## LiLa2US6 (No. 14)
DFT-r2SCAN results
formation energy relative to the convex hull: 12 meV/atom
cohesion energy: 5.34 eV atom⁻¹
crystal density: 5.01 g/cc
DFT+SOC formation energy: -2.088 eV atom⁻¹

## BaHfSeS2 (No. 123)
r²SCAN+rVV10 results
DOS-weighted average of E − E_VBM over occupied S 3p states: -2.52 eV

## TiVB2 (No. 38)
DFT-r2SCAN results
interband ε_2 at 0.5 eV: 16
interband ε_2 at 0.75 eV: 17
interband ε_2 at 1 eV: 22
interband ε_2 at 1.25 eV: 21
interband ε_2 at 1.5 eV: 24
interband ε_2 at 2 eV: 19

## TiPt5Si (No. 123)
DFT-r2SCAN results
CIE 1976 lightness: 81
CIELAB red-green coordinate a*: 2
CIE b*: -5
chroma C*: 6